RuOF2 (Cmc2_1), bands: r2scan, kelvin: 600
functional: r2SCAN+DMFT on the frontier bands at 600 K, paramagnetic
paramagnetic gap from DMFT on the frontier bands: 2.7 eV
single-axis long-lived local moment of the paramagnetic phase with the frontier bands treated in DMFT: 2 μ_B